DFT results

Sc4SiS2 in C2/m
functional: DFT-r2SCAN
enthalpy of formation: -1.40 eV per atom